First-principles data

Task: estimate the r2SCAN, from the elastic constants result for triclinic Cu<sub>16</sub>ZnGa<sub>15</sub>Se<sub>16</sub>S<sub>15</sub>I [P1, No. 1].
Answer: longitudinal sound speed of a polycrystal 4.85 km/s, shear sound speed of a polycrystal 2.58 km/s and Debye temperature from the elastic constants 311 K